At the r2SCAN meta-GGA level, triclinic LiPbBO3 [P-1, No. 2] shows a cell volume V (Z = 2) of 176.5 Å³.
At the DFT-LDA level, orthorhombic YNiAl2 [Cmcm, No. 63] shows a cell volume V (16 atoms) of 269.8 Å³.
According to AM05, Sr2Se3 [P-1] has a cell volume V of 147.8 Å³, a number of formula units Z of 1 and a volume per atom of 29.56 Å³.
According to DFT (PBE), tetragonal Ni3IrGe2Si2 [I4mm, No. 107] has a cell volume V of 210.4 Å³ and a number of formula units Z of 2.
According to r²SCAN+rVV10, tetragonal ThOs4B4 [P4_2/n, No. 86] has a cell volume V (18 atoms) of 229.3 Å³ and a volume per atom of 12.74 Å³.
According to PET-MAD-S 1.6 (machine-learned potential), monoclinic Sc3BN4 [Pm, No. 6] has a cell volume V of 197.8 Å³ and a number of atoms in the cell of 16.
According to r²SCAN+D3(BJ), orthorhombic GaAlTeS2 [Cmc2_1, No. 36] has a cell volume V (Z = 4) of 455.8 Å³.
At the r²SCAN+D3(BJ) level, tetragonal Sc2Hf2O5Se2 [I4/mmm, No. 139] shows a cell volume V (22 atoms) of 349.4 Å³.
According to DFT (PBE), Ca3NSb [Pm-3m] has a cell volume V (Z = 1) of 115.3 Å³.
At the DFT (PBEsol) level, orthorhombic CaCo2O3 [Cmmm, No. 65] (remark: doubtful) shows a cell volume V of 134.0 Å³ and a number of formula units Z of 2.
At the DFT (PBEsol) level, SrMgAlNbO6 [F-43m] shows a cell volume V (Z = 4) of 451.0 Å³.
According to SevenNet-l3i5 (machine-learned potential), SrSiF [R-3m] has a cell volume V (hexagonal axes) of 359.1 Å³ and a number of formula units Z of 6.
At the r2SCAN meta-GGA level, Ba3SrAg4Te6 [Cm] shows a cell volume V of 926.4 Å³, a number of formula units Z of 2 and a volume per atom of 33.09 Å³.
According to r2SCAN meta-GGA, KNaEuNbO5 [P4/nmm] has a cell volume V (Z = 2) of 264.4 Å³.
According to rVV10, trigonal MoSnTe4 [P3m1, No. 156] has a cell volume V (6 atoms) of 179.5 Å³.
At the SevenNet-l3i5 (machine-learned potential) level, orthorhombic Sc3GaO [Pmmm, No. 47] shows a cell volume V (Z = 1) of 85.11 Å³ and a volume per atom of 17.02 Å³.